r²SCAN run on PbPd2Sm2 (P4/mbm) (remark: metallic, and in good metals electrons carry most of the heat) finished: electronic thermal conductivity from the Wiedemann–Franz law at 300 K = 22 W/(m K), K/μ = 2.85, compressional wave velocity = 3.52 km/s, transverse acoustic velocity = 1.72 km/s, mean sound velocity vm = 1.93 km/s, Debye temperature = 202 K, κ_min = 0.47 W/(m K)
r²SCAN run on Mg4AlSn (P4/mmm) (remark: metallic, and in good metals electrons carry most of the heat) finished: electronic thermal conductivity from the Wiedemann–Franz law at 300 K = 48 W/(m K), K/μ = 1.68, compressional wave velocity = 5.39 km/s, transverse acoustic velocity = 3.11 km/s, mean sound velocity vm = 3.45 km/s, Debye temperature = 351 K, κ_min = 0.75 W/(m K)